{"formula": "Gd2LuYSi2O10", "sg": "P-1", "xc": "r²SCAN+U ΔSCF, scaled to measurement", "position of the lowest-energy 4f-5d absorption band of trivalent cerium [eV]": 3.46, "E_em(Ce³⁺, 5d → 4f) [eV]": 2.78}